Calculated properties

ScOs2 (space group P6_3/mmc) / PET-OMAD-S (machine-learned potential) / lowest Γ-point phonon frequency excluding acoustic modes (imaginary reported as negative) 72.76 cm^-1 / average linear thermal expansion coefficient at 300 K 6.549 ppm/°C / Grüneisen γ(300 K) 1.931 / heat capacity at constant pressure (300 K) 71.91 J/(mol K) / entropy S at T = 298.15 K 104.82 J/(mol K)
LuBiF6 (space group P-6) / a learned potential, harmonic, at constant volume, on a structure that the potential relaxed and DFT didn't / harmonic heat capacity at 298 K by a learned potential 173.6 J/(mol K)
YRuB2 (space group Pnma) / PBEsol, quasi-harmonic to first order, at constant pressure, with the electrons' part, if any / isobaric heat capacity C_p at 300 K (PBEsol) 79.2 J/(mol K)
La4Sn3 (space group I-43d) / a learned potential, quasi-harmonic to first order, at constant pressure, on a structure that the potential relaxed and DFT didn't / heat capacity at constant pressure at 300 K by a learned potential 172.9 J/(mol K)
BaMg2P2 (space group I4/mmm), element: Ba / a learned potential, harmonic, on a structure that the potential relaxed and DFT didn't / first phononic band gap edge ratio from a machine-learned interatomic potential (upper/lower, 1 when there is no gap) 1 / ZPE (MLIP) 39.7 meV atom⁻¹ / vibrational entropy at 298 K from a machine-learning potential 148.5 J/(mol K) / average vibrational frequency of Ba from a machine-learning potential 67 cm^-1 / 1D u_rms (Ba, 298 K, ML potential) 0.124 angstrom
hcp magnesium (Mg) (space group P6_3/mmc) / PBEsol / average linear thermal expansion coefficient at 300 K 23.04 ppm/°C / Grüneisen γ(300 K) 1.498 / heat capacity at constant pressure (300 K) 24.49 J/(mol K) / entropy S at T = 298.15 K 31.56 J/(mol K) [measured: linear thermal expansion coefficient 26.1 10⁻⁶/K (cph), Grüneisen parameter 1.42, heat capacity 25.4 J/(mol K) (hcp, 298 K), standard entropy 32.68 J/(mol K) (298.15 K)]
Sr5CaN2Bi2 (space group I4/mmm) / PBEsol / average linear thermal expansion coefficient at 300 K 13.53 ppm/°C / Grüneisen γ(300 K) 1.382 / heat capacity at constant pressure (300 K) 239.3 J/(mol K) / entropy S at T = 298.15 K 389.9 J/(mol K)
Ga2AlSb3 (space group P3m1) / PBEsol / lowest Γ-point phonon frequency excluding acoustic modes (imaginary reported as negative) 41.65 cm^-1 / average linear thermal expansion coefficient at 300 K 5.334 ppm/°C / basal-plane linear expansion coefficient α_⊥ at 300 K 5.224 ppm/°C / c-axis coefficient of thermal expansion (CTE) at 300 K 5.552 ppm/°C / Grüneisen γ(300 K) 0.623 / heat capacity at constant pressure (300 K) 141.12 J/(mol K)
BaBe2N2 (space group I4/mcm) / PBEsol, harmonic, at constant volume / vibrational heat capacity at 298 K from PBEsol harmonic phonon calculations 80.5 J/(mol K)
gold (Au), at a pressure of 6 GPa / PBEsol / average linear thermal expansion coefficient at 300 K 11.42 ppm/°C / Grüneisen γ(300 K) 2.906 / heat capacity at constant pressure (300 K) 25.33 J/(mol K) / entropy S at T = 298.15 K 45.55 J/(mol K) [measured: Au (close-packed, Fm-3m) at ambient pressure: Grüneisen parameter 3.1; Au (fcc, Fm-3m) at ambient pressure: linear thermal expansion coefficient 14.2 10⁻⁶/K (293 K), heat capacity 25.4 J/(mol K), standard entropy 47.4 J/(mol K) (298 K)]
LiBaAs (space group P6_3/mmc) / PET-OMAD-S (machine-learned potential) / entropy S at T = 298.15 K 113.28 J/(mol K)
rock-salt calcium telluride (CaTe) (space group Fm-3m) / PET-OMAD-S (machine-learned potential) / average linear thermal expansion coefficient at 300 K 13.77 ppm/°C / Grüneisen γ(300 K) 1.313 / heat capacity at constant pressure (300 K) 49.00 J/(mol K) / entropy S at T = 298.15 K 80.66 J/(mol K) [measured: standard entropy 80.8 J/(mol K) (298 K)]
B1 sodium bromide (NaBr) / PBEsol / average linear thermal expansion coefficient at 300 K 38.70 ppm/°C / Grüneisen γ(300 K) 1.641 / heat capacity at constant pressure (300 K) 51.34 J/(mol K) / entropy S at T = 298.15 K 85.88 J/(mol K) [measured: linear thermal expansion coefficient 41.9 10⁻⁶/K (NaCl structure, 300 K, dilatometer), Grüneisen parameter 1.56, heat capacity 51.92 J/(mol K) (cubic, single crystal), standard entropy 20.1 cal/(mol K) (298 K, heat capacity integration)]
Co2CrBr6 (space group Pnnm) / a learned potential, harmonic, at constant volume, on a structure that the potential relaxed and DFT didn't / harmonic heat capacity at 298 K by a learned potential 216.0 J/(mol K)
Na2Ti2As2H (space group I4/mmm), element: H / PBEsol, harmonic, at constant volume / vibrational heat capacity at 298 K from PBEsol harmonic phonon calculations 146.3 J/(mol K)
tellurium dioxide (TeO2) (space group P2_12_12_1) / r2SCAN+rVV10, harmonic / S_vib(298 K, r2SCAN) 69.6 J/(mol K) [measured: TeO2 (P41212): standard entropy 69.89 J/(mol K) (298 K)]
L12 YPt3 / PET-OMAD-S (machine-learned potential) / lowest Γ-point phonon frequency excluding acoustic modes (imaginary reported as negative) 121.9 cm^-1 / average linear thermal expansion coefficient at 300 K 10.58 ppm/°C / Grüneisen γ(300 K) 2.360 / heat capacity at constant pressure (300 K) 98.52 J/(mol K) / entropy S at T = 298.15 K 155.84 J/(mol K)
Ti3CdC (space group Pm-3m) / PBEsol / lowest Γ-point phonon frequency excluding acoustic modes (imaginary reported as negative) 162.1 cm^-1 / average linear thermal expansion coefficient at 300 K 6.509 ppm/°C / Grüneisen γ(300 K) 1.281 / heat capacity at constant pressure (300 K) 107.40 J/(mol K) / entropy S at T = 298.15 K 123.20 J/(mol K)
ScMgCu4 (space group F-43m) / PBEsol, harmonic, at constant volume / vibrational heat capacity at 298 K from PBEsol harmonic phonon calculations 139.8 J/(mol K)
AgAl3 (space group P-6m2) / PBEsol / lowest Γ-point phonon frequency excluding acoustic modes (imaginary reported as negative) 83.09 cm^-1 / average linear thermal expansion coefficient at 300 K 18.70 ppm/°C / Grüneisen γ(300 K) 2.168 / heat capacity at constant pressure (300 K) 97.48 J/(mol K) / entropy S at T = 298.15 K 127.56 J/(mol K)
MoAsP (space group Cmc2_1) / r2SCAN, quasi-harmonic to first order, at constant pressure / heat capacity at constant pressure at 300 K (r2SCAN) 66.6 J/(mol K)
YTaS4 (space group P2/c) / PET-OMAD-S (machine-learned potential) / lowest Γ-point phonon frequency excluding acoustic modes (imaginary reported as negative) 76.32 cm^-1 / average linear thermal expansion coefficient at 300 K 8.836 ppm/°C / Grüneisen γ(300 K) 1.134 / heat capacity at constant pressure (300 K) 136.98 J/(mol K) / entropy S at T = 298.15 K 181.44 J/(mol K)
TiTe (space group P-6m2), element: Te / PBEsol, harmonic / ratio of upper to lower edge frequency of the lowest phonon band gap (PBEsol, 1 if no gap) 1.24 / E_ZPE from PBEsol phonons 34.0 meV atom⁻¹ / harmonic lattice entropy at 298 K from PBEsol phonons 62.0 J/(mol K) / Te-projected mean phonon frequency from PBEsol 140 cm^-1 / PBEsol average force constant of tellurium 167 N/m / DFT-PBEsol per-axis ⟨u²⟩^(1/2) of Te at T = 0 K 0.0328 angstrom
α-lithium gallate (LiGaO2) (space group R-3m) / PBEsol, harmonic / ratio of upper to lower edge frequency of the lowest phonon band gap (PBEsol, 1 if no gap) 1 / E_ZPE from PBEsol phonons 66.4 meV atom⁻¹ / harmonic lattice entropy at 298 K from PBEsol phonons 67.2 J/(mol K) / vibrational heat capacity at 298 K from PBEsol harmonic phonon calculations 77.2 J/(mol K)